Computed values

Formula, Symmetry, System, Method, Remark, Binding energy of an extra hydrogen atom to the host lattice [eV], ΔV on adding one H atom [Å^3], Change in total magnetic moment of the cell on adding one H atom [Bohr magnetons]
Pr2Y3Pt2Bi, I-42m, interstitial H atom (H_i), r²SCAN, 4f moments left out, 1.12, 0.1, 0.00
6H-Ba3CaRu2O9, -, interstitial H atom (H_i), r²SCAN, -, -0.01, 7.4, 1
Y3Ni4, Cmcm, interstitial H, r²SCAN, -, 0.55, 2.2, 0.00
Pt5Cu2Sn, Pbam, interstitial H atom (H_i), r²SCAN, -, -0.34, 4.2, 0.00